DFT results

r2SCAN predicts that monoclinic LiSbS2 (space group C2/c) has a quadrupole coupling size (Sb) of 284 MHz, a highest NQR line (Sb) of 76.7 MHz, a field gradient Vzz (S) of 10.4 ×10²¹ V/m², a field gradient's asymmetry (S) of 0.92, a quadrupole coupling size (S) of 17.5 MHz and a highest NQR line (S) of 9.93 MHz.
r2SCAN predicts that tetragonal CaSb2O4 (space group P42/mbc) has a quadrupole coupling size (Sb) of 511 MHz and a highest NQR line (Sb) of 153 MHz.
r2SCAN gives orthorhombic TaMnNiPt (space group Pmmm) a quadrupole coupling size (Mn) of 16.0 MHz, a highest NQR line (Mn) of 4.30 MHz, a field gradient Vzz (Ni) of 1.45 ×10²¹ V/m², a quadrupole coupling size (Ni) of 5.69 MHz and a highest NQR line (Ni) of 2.85 MHz.
r2SCAN gives orthorhombic HfTi2N3 (space group Immm) a quadrupole coupling size (Ti) of 1.81 MHz and a highest NQR line (Ti) of 0.385 MHz.
r2SCAN predicts that hexagonal Ti10Al3Sb3 (space group P-62m) has a quadrupole coupling size (Sb) of 150 MHz and a highest NQR line (Sb) of 40.4 MHz.
r2SCAN+rVV10 predicts that orthorhombic BaThBr6 (space group Pmma) has a quadrupole coupling size (Th) of 828 MHz and a highest NQR line (Th) of 242 MHz.
r2SCAN predicts that rhombohedral La2Pd2Zn15 (space group R-3m) has a quadrupole coupling size (Pd) of 50.0 MHz and a highest NQR line (Pd) of 15.0 MHz.
r2SCAN+U gives orthorhombic CaFe2(PO4)2(OH) (space group Pbam) a quadrupole coupling size (H) of 0.242 MHz and a highest NQR line (H) of 0.185 MHz.
r2SCAN gives orthorhombic VNiB3 (space group Cmcm) a quadrupole coupling size (Ni) of 14.6 MHz and a highest NQR line (Ni) of 7.88 MHz.
r2SCAN gives LaCoPO (space group P4/nmm) a quadrupole coupling size (O) of 0.848 MHz and a highest NQR line (O) of 0.254 MHz.
r2SCAN+rVV10 predicts that orthorhombic TiGeTe3 (space group Pnma) has a quadrupole coupling size (Ge) of 10.9 MHz and a highest NQR line (Ge) of 1.71 MHz.
r2SCAN+rVV10 predicts that monoclinic TlPaOBr4 (space group C2/m) has a quadrupole coupling size (O) of 0.683 MHz and a highest NQR line (O) of 0.203 MHz.
r2SCAN gives Zr4Ga5Al (space group P4/m) a quadrupole coupling size (Al) of 9.23 MHz and a highest NQR line (Al) of 2.77 MHz.
r2SCAN gives InGa2N3 (space group Cmc21) a quadrupole coupling size (Ga) of 2.19 MHz and a highest NQR line (Ga) of 1.13 MHz.
r2SCAN gives orthorhombic NaIO2F2 (space group Cmcm) a quadrupole coupling size (I) of 1182 MHz, a highest NQR line (I) of 322 MHz, a field gradient Vzz (O) of 14.9 ×10²¹ V/m², a field gradient's asymmetry (O) of 0.04, a quadrupole coupling size (O) of 9.23 MHz and a highest NQR line (O) of 2.77 MHz.
r2SCAN+U predicts that KZnPuBr6 (space group P-31c) has a quadrupole coupling size (Zn) of 1.02 MHz, a highest NQR line (Zn) of 0.293 MHz, a field gradient Vzz (Br) of -13.9 ×10²¹ V/m², a field gradient's asymmetry (Br) of 0.72, a quadrupole coupling size (Br) of 103 MHz and a highest NQR line (Br) of 56.0 MHz.
r2SCAN+rVV10 gives monoclinic C16H14Br2N2 (space group P21/c) a quadrupole coupling size (Br) of 543 MHz and a highest NQR line (Br) of 272 MHz.
r2SCAN+U predicts that tetragonal CaCuMg6O8 (space group P4/mmm) has a quadrupole coupling size (Cu) of 99.7 MHz and a highest NQR line (Cu) of 49.9 MHz.
r2SCAN gives orthorhombic BaMgZn2Ga (space group Imm2) a quadrupole coupling size (Mg) of 3.14 MHz, a highest NQR line (Mg) of 0.868 MHz, a field gradient Vzz (Ga) of 3.33 ×10²¹ V/m², a field gradient's asymmetry (Ga) of 0.67, a quadrupole coupling size (Ga) of 13.8 MHz and a highest NQR line (Ga) of 7.38 MHz.
r2SCAN predicts that filled beta-Mn-type Mo3Pd2N has a quadrupole coupling size (N) of 0.167 MHz and a highest NQR line (N) of 0.125 MHz.
r2SCAN gives orthorhombic Ce3B2N4 (space group Immm) a quadrupole coupling size (N) of 0.871 MHz and a highest NQR line (N) of 0.780 MHz.
r2SCAN+U predicts that MgNiF4 (space group Cmmm) has a quadrupole coupling size (Ni) of 4.24 MHz and a highest NQR line (Ni) of 2.14 MHz.
r2SCAN+rVV10 gives La2SbSe5 (space group Pbam) a quadrupole coupling size (Sb) of 29.1 MHz and a highest NQR line (Sb) of 8.17 MHz.
r2SCAN+U+rVV10 gives orthorhombic MoBr2Cl (space group Pmmn) a quadrupole coupling size (Cl) of 25.5 MHz and a highest NQR line (Cl) of 12.7 MHz.